DFT results

Crystal; Symmetry; Case; Theory; Remark; Result
Mg3Ag2Zn; P4/mmm; -; DFT-r2SCAN; -; "energy above the convex hull 20 meV/atom; atomisation energy per atom 2.22 eV/atom; Fermi-level density of states 0.28 per eV per atom; bare Sommerfeld coefficient 3.90 mJ/(mol K²); theoretical density 5.51 g/cc"
HfGe3O8; Cmmm, no. 65; -; DFT-r2SCAN; -; "wavenumber of the lowest-lying optical phonon at the Brillouin zone centre (negative if imaginary) 90.41 1/cm; average linear thermal expansion coefficient at 300 K 4.098 ppm/K; Grüneisen coefficient at a temperature of 300 K 1.012; Cp(300 K) 213.5 J/(mol K); entropy at 298.15 K 185.5 J/(mol K)"
Ca2Pt4Ge3Sb; P-4m2, no. 115; -; DFT-r2SCAN; -; "energy above the convex hull 60 meV/atom; atomisation energy per atom 4.90 eV/atom; Fermi-level density of states 0.39 per eV per atom; bare Sommerfeld coefficient 9.2 mJ/(mol K²); theoretical density 10.08 g/cc; formation energy with SOC -0.770 eV/atom"
(11-20)-oriented PdNi5 surface; P-6m2, no. 187; slab thickness = 3.8 Å; PBEsol+DMFT; -; coefficient of the T-linear term in the electronic heat capacity 257.16 mJ/(mol K²)
amorphous Zn64Sn31In5 oxide; -; -; r²SCAN+rVV10; a learned potential made the glass; "phonon contribution to the entropy at 300 K 2.66 k_B per atom; E_ZPE 61.6 meV/atom"
ScMg2Pd2Zn; Pmc21; -; DFT-r2SCAN; -; "energy above the convex hull 42 meV/atom; atomisation energy per atom 3.45 eV/atom; Fermi-level density of states 0.51 per eV per atom; bare Sommerfeld coefficient 7.26 mJ/(mol K²); theoretical density 5.78 g/cc"
Nb2RuB2; P4/mnc, no. 128; -; DFT-r2SCAN; -; "vib. entropy (50 K) 3.5 J/(mol K); vib. entropy (100 K) 22.0 J/(mol K); vib. entropy (200 K) 65.0 J/(mol K); vib. entropy (298 K) 101.0 J/(mol K); vib. entropy (600 K) 177.5 J/(mol K); vib. entropy (1000 K) 238.5 J/(mol K)"
TaRuP; Pnma, no. 62; constrained to the TaFeP lattice; PBEsol+DMFT; -; coefficient of the T-linear term in the electronic heat capacity 1.410 mJ/(mol K²)
TaAgCo4; F-43m, no. 216; -; PBEsol+DMFT; -; coefficient of the T-linear term in the electronic heat capacity 42.648 mJ/(mol K²)
Ir7Si; Fm-3m, no. 225; -; DFT-r2SCAN; -; "energy above the convex hull 109 meV/atom; atomisation energy per atom 6.92 eV/atom; Fermi-level density of states 0.54 per eV per atom; bare Sommerfeld coefficient 10.24 mJ/(mol K²); theoretical density 20.38 g/cc; formation energy with SOC -0.106 eV/atom"
Sc2AgAu2Zn3; P-4m2, no. 115; -; DFT-r2SCAN; -; "energy above the convex hull 45 meV/atom; atomisation energy per atom 3.24 eV/atom; Fermi-level density of states 0.51 per eV per atom; bare Sommerfeld coefficient 9.60 mJ/(mol K²); theoretical density 9.65 g/cc; formation energy with SOC -0.486 eV/atom"
Li3Ag2SnBr8; R3m; -; r²SCAN+rVV10; -; "energy above the convex hull 82 meV/atom; atomisation energy per atom 2.91 eV/atom; Fermi-level density of states 0.18 per eV per atom; bare Sommerfeld coefficient 5.9 mJ/(mol K²); theoretical density 4.43 g/cc; formation energy with SOC -1.012 eV/atom"